Compound; Space group; Functional; Result
Cu2ScGaO4; P-3m1, no. 164; SevenNet-0+D3(BJ) (machine-learned potential); "unit cell volume 95.34 Å³; number of atoms in the cell 8"
LaZr2Ni; P4/mmm; PET-OMat-S (machine-learned potential); unit cell volume (4 atoms) 88.25 Å³
PtTeI2; P21/m, no. 11; r²SCAN+rVV10; "unit cell volume 243.8 Å³; number of atoms in the cell 8"
Ni3Be2; P4/mmm, no. 123; DFT-PBEsol; "unit cell volume 89.50 Å³; number of atoms in the cell 10; volume per atom 8.950 Å³"